- wurtzite ZnS [No. 186]: PBE conventional cell volume (Z = 2) 80.78 Å³, volume per atom 20.20 Å³
- rock-salt GaN [Fm-3m]: PBE volume of the conventional unit cell (Z = 4) 77.76 Å³